Simulation summary

Within r2SCAN+rVV10, glassy Hf$_{23.6}$Al$_{11.6}$O$_{64.7}$ (remark: a learned potential made the glass) is found to have a mean Born charge (Al) of 3.02 e, a mean Born charge (Hf) of 4.81 e and a mean Born charge (O) of -2.29 e.

Within r2SCAN+rVV10, glassy germanium-antimony-tellurium-selenium (22 at.% Ge, 22 at.% Sb, 22 at.% Te and 34 at.% Se) (remark: a learned potential made the glass) is found to have a mean Born charge (Ge) of 2.25 e, a mean Born charge (Sb) of 2.88 e, a mean Born charge (Se) of -2.21 e and a mean Born charge (Te) of -1.77 e.

amorphous Si26As14Te48S12 was studied in r2SCAN+rVV10 (remark: a learned potential made the glass), where its mean Born charge (As) equals 0.12 e, its mean Born charge (S) equals -1.74 e, its mean Born charge (Si) equals 2.02 e and its mean Born charge (Te) equals -0.71 e.

Within r2SCAN+rVV10, glassy Ga$_{17.2}$Sn$_{16.5}$Zn$_{3.7}$O$_{62.5}$ (remark: a learned potential made the glass) is found to have a mean Born charge (Ga) of 3.05 e, a mean Born charge (O) of -2.05 e, a mean Born charge (Sn) of 4.09 e and a mean Born charge (Zn) of 2.22 e.

Within r2SCAN+rVV10, amorphous Si51B32Ge17 oxide (remark: a learned potential made the glass; the cells have voids) is found to have a mean Born charge (B) of 2.17 e, a mean Born charge (Ge) of 3.17 e, a mean Born charge (O) of -1.57 e and a mean Born charge (Si) of 3.23 e.

glassy Ti$_{12.1}$Zr$_{10.5}$Nb$_{9.2}$O$_{68.2}$ was studied in r2SCAN+rVV10 (remark: a learned potential made the glass), where its mean Born charge (Nb) equals 6.16 e, its mean Born charge (O) equals -2.57 e, its mean Born charge (Ti) equals 5.12 e and its mean Born charge (Zr) equals 5.52 e.

melt-quenched amorphous 90HfO$_2$·5GeO$_2$·5TeO$_2$ was studied in r2SCAN+rVV10 (remark: a learned potential made the glass), where its mean Born charge (Ge) equals 3.70 e, its mean Born charge (Hf) equals 5.01 e, its mean Born charge (O) equals -2.47 e and its mean Born charge (Te) equals 4.64 e.

amorphous In57Ga33Zn10 oxide was studied in r2SCAN+rVV10 (remark: a learned potential made the glass), where its mean Born charge (Ga) equals 2.94 e, its mean Born charge (In) equals 3.23 e, its mean Born charge (O) equals -2.09 e and its mean Born charge (Zn) equals 2.15 e.

glassy Si$_{21.8}$K$_{11.5}$P$_{5}$O$_{61.8}$ was studied in r2SCAN+rVV10 (remark: a learned potential made the glass), where its mean Born charge (K) equals 1.18 e, its mean Born charge (O) equals -1.56 e, its mean Born charge (P) equals 3.20 e and its mean Born charge (Si) equals 3.09 e.

Within r2SCAN+rVV10, amorphous Si37B34Y29 oxide (remark: a learned potential made the glass) is found to have a mean Born charge (B) of 2.23 e, a mean Born charge (O) of -1.79 e, a mean Born charge (Si) of 3.28 e and a mean Born charge (Y) of 3.63 e.

glassy Hf-doped Al$_{2}$O$_{3}$ (15 cation % Hf) was studied in r2SCAN+rVV10 (remark: a learned potential made the glass), where its mean Born charge (Al) equals 2.84 e, its mean Born charge (Hf) equals 4.49 e and its mean Born charge (O) equals -1.97 e.